hexagonal ScCo3B2 (0001) (P6/mmm, No. 191), terminated by half a plane of ScB2 over 3 Co by r²SCAN → work function 3.6 eV
Cr2AlC(0001)/PbBi2S4(100) stack by r²SCAN+rVV10 → shortest film–substrate distance 2.21 Å
orthorhombic yttrium oxycarbonate (Cmcm, No. 63) by r²SCAN → calculated band gap E_g 4.8 eV
triclinic Cu2WO4 (P-1, No. 2), carbon on the oxygen site, site 2i at 0.13 0.66 0.6, in the growth that favours it most by r²SCAN with HSE06 band edges → defect formation energy at mid-gap 5.07 eV
monoclinic strontium pyrovanadate (C2/m, No. 12) by r²SCAN → direction-averaged hole mass m_h (harmonic mean) 2.931 m_e
orthorhombic BaCu3O4 (Cmmm, No. 65), inner-shell 1s electrons of O atoms, reference: IrO2, in space group 136 by r²SCAN → core-electron binding energy (CEBE) measured from the VB top 529.19 eV, BE shift -0.81 eV, initial-state shift -1.61 eV, BE shift due to core-hole screening 0.79 eV
monoclinic RbGdSeS (P2/m, No. 10) by HSE (remark: without LO-TO splitting) → highest optical phonon frequency at Γ 239 cm⁻¹
monoclinic LaRh3Bi2 (P2_1/m, No. 11) by r²SCAN → volume 22 Å³/atom
trigonal LaCr(AsO4)2 (P-3m1, No. 164) by r²SCAN+U → energy above the convex hull 90 meV per atom, crystal density 4.66 g cm⁻³
BaV4C4 (Cmmm) by r²SCAN → formation energy from the elements -0.3 eV per atom
triclinic Ni2RuSe4 (P-1, No. 2) by r²SCAN → average net Bader charge per Ni atom 0.44 e, average net Bader charge per Ru atom 0.43 e, average net Bader charge per Se atom -0.33 e
defect chalcopyrite zinc gallium selenide, on the r2SCAN structure by G0W0 from r²SCAN → calculated band gap E_g 2.9 eV [experiment: band gap = 2.2 eV (defect chalcopyrite, 298 K, approximate)]
triclinic La2W2O9 by r²SCAN → upper limit of the phonon spectrum 922 cm⁻¹, maximum ω_LO(Γ) 921 cm⁻¹, DOS-weighted average phonon frequency ω_av 357 cm⁻¹, Debye temperature from the mean phonon frequency 685 K, maximum phonon gap 40 cm⁻¹, vibrational energy at 0 K 66.4 meV per atom
Mn3RuN (Pmmm) by r²SCAN → logarithmic volume derivative of the magnetic moment 1.01, B 145 GPa
Te61Ge21Sb18 glass by r²SCAN with HSE06's shift (remark: a learned potential made the glass) → index of refraction (n) for 1550 nm light 4.890
tetragonal copper(II) chromite (1 0 1) (I4_1/amd, No. 141), terminated by Cr over Cu, from the bulk band edges by r²SCAN → surface EA 2.4 eV
cubic Y4PtIn (3 1 1) (F-43m, No. 216) by r²SCAN → surface energy 1.2 J m-2
orthorhombic B2AsP (Pmc2_1, No. 26) by r²SCAN+D3(BJ) (remark: doubtful: it includes the strain energy of another functional's geometry) → mixing enthalpy with respect to P63mc BP and P63mc BAs 7.697 meV per atom
RaHg4 (I4/mmm) by r²SCAN → unscreened plasma frequency 4.09 eV, rms band velocity at the Fermi level 6.61 ×10⁵ m/s, ρ·λ 20.8 ×10⁻¹⁶ Ω m², minimum plasma frequency 3.78 eV, Drude plasma energy (maximum over directions) 4.23 eV, ρλ product along the best axis 19.4 ×10⁻¹⁶ Ω m²
La3Co2Cu (P21/c) by r²SCAN → volume 23 Å³/atom
monoclinic CuAgSn4 (C2/c, No. 15) by r²SCAN → ρλ along the worst axis 24.9 ×10⁻¹⁶ Ω m²
orthorhombic HfGeS4 (Cmc2_1, No. 36) by r²SCAN+rVV10 and r²SCAN → frequency of the strongest IR mode 214 cm⁻¹, integrated intensity of the strongest infrared absorption band 488 km/mol, IR intensity summed over all modes 1407 km/mol, highest polar LO phonon frequency 521 cm⁻¹
rhombohedral TbMo6Se8 (R-3, No. 148), inner-shell 3d electrons of Tb atoms, reference: terbium, in space group 194 by r²SCAN → BE shift 2.11 eV, initial-state shift 1.54 eV, BE shift due to core-hole screening 0.58 eV
Sr2Ni(SeO3)2Cl2 (P21/c) by r²SCAN+U → magnetization M 0.0 μB/atom